Formula, Symmetry, Case, Method, Result
Fr2CuAgO4, Amm2, +3% uniaxial strain along [100], DD-r²SCANH, calculated band gap 3.8 eV
NbSiTe, P4/nmm, -, r²SCAN+rVV10, principal EFG component V_zz at the Nb site -2.23 ×10²¹ V/m²; EFG asymmetry parameter η at the Nb site 0.00; Nb quadrupolar coupling constant C_Q (absolute value) 17.3 MHz; highest zero-field quadrupole resonance frequency of the Nb nuclei 2.88 MHz; principal EFG component V_zz at the Si site -4.64 ×10²¹ V/m²; EFG asymmetry parameter η at the Si site 0.00
Ca2Mg2Zn, "Cmc21, No. 36", -, DFT-r2SCAN, "number of electrons in occupied 3d states per Zn atom 10; zinc 3d band centre (filled states only, Fermi level at zero) -7.22 eV"
Ti4B2C2O, "P-6m2, No. 187", -, DFT-r2SCAN, net magnetic moment μ 0.0 μB per atom
Sc3Pd2AuSiSb2, "Imm2, No. 44", "gap: HSE06, wavelength: 365, period: 100, width: 30, height: 150", "Meep, on PBEsol with the gap of HSE06", WGP ER (λ = 365 nm) 38.4 dB; wire-grid transmittance T at λ = 365 nm 63 %
Ca2YMgSe4, "P2/m, No. 10", -, DFT-r2SCAN, calcium 3d density of states at the Fermi energy per eV per calcium atom 0.31; yttrium 4d density of states at the Fermi energy per eV per yttrium atom 1.11; selenium 4p density of states at the Fermi energy per eV per selenium atom 0.035
La4AgAu3, "Pmm2, No. 25", -, DFT-r2SCAN, "number of electrons in occupied 5d states per La atom 2.2; lanthanum 5d band centre (filled states only, Fermi level at zero) -2.04 eV; number of electrons in occupied 4f states per La atom 0.2; lanthanum 4f band centre (filled states only, Fermi level at zero) -2.06 eV; number of electrons in occupied 4d states per Ag atom 9.7; silver 4d band centre (filled states only, Fermi level at zero) -5.33 eV"
MgAl2Se4, I-4, -, r²SCAN+rVV10 and r²SCAN, maximum longitudinal piezoelectric coefficient e_33* 0.22 C/m2; largest longitudinal piezoelectric charge coefficient 3.7 pC/N; max. piezo charge constant d (shear mode) 9.2 pC/N; magnitude of d_h 0.0 pC/N; effective g_33 along the optimum direction 55.6 mV m/N; largest squared thickness coupling factor 0.9 %
Pt2CuAl, "Fm-3m, No. 225", -, DFT-r2SCAN, "electronic DOS in a window of about ±0.2 eV centered on the Fermi energy 0.443 states/eV per atom; average Fermi velocity 6.594 10⁵ m/s; directionally averaged bare plasma frequency 7.009 eV; bulk resistivity × MFP, directional mean 8.349 10⁻¹⁶ Ω m²; total energy with respect to the I4/mmm structure 52.74 meV atom⁻¹"
CsGd2Ag3Se5, Cmcm, -, r²SCAN+rVV10, calculated band gap 1.6 eV
Y2RuZn6, "P-3m1, No. 164", -, DFT-r2SCAN, cell volume per atom 17 Å3/atom
BaCaPd4In2, P-6m2, -, DFT-r2SCAN, imaginary part of the interband dielectric function at 3 eV 6.8; imaginary part of the interband dielectric function at 5 eV 4.1